C$_{42}$H$_{24}$N$_4$ (#2); r2SCAN with spin–orbit coupling; r2SCAN+SOC band gap: 0.59 eV